Calculated properties

compound, space group, case, theory, phonon thermal conductivity [W/(m·K)], lattice contribution to thermal conductivity in the isotopically pure limit [W/(m·K)], lattice thermal conductivity at a grain size of 100 nm [W/(m·K)], lattice component of thermal diffusivity [mm²/s], constant-volume heat capacity [MJ/(m³ K)], heat-capacity-weighted anharmonic phonon linewidth as a percentage of frequency
FeSb2Se4, C2/m, at 300 K, r2SCAN+rVV10, 1.2, 1.2, 1.0, 0.76, 1.58, 4.3